Compound; Symmetry; Case; Theory; E_surf [J m⁻²]
CaMg5Ag2; Immm; (010) surface, 13.0 Å film; PBEsol; 0.8